Simulation summary

[AMSET without the carriers' screening of phonons (r2SCAN's bands fitted to HSE06's, with spin-orbit coupling)] Cu3AsS3 [R3c], temperature: 600, bands: hse06, carriers: electrons, doping: 19: thermoelectric power from AMSET for 10¹⁹ electrons/cm³ at 600 K = -479 μV/K, maximum n-type power factor at 600 K (AMSET) = 45.8 μW/(cm K²), AMSET-calculated best-axis power factor (PF) at 600 K, maximized over electron concentration = 53.8 μW/(cm K²), AMSET peak σS² along the most favourable axis divided by σS² along the least favourable axis at equal n-type doping and 600 K = 1.3, zT_max (n-type, 600 K, assumed κ_lat) = 1.47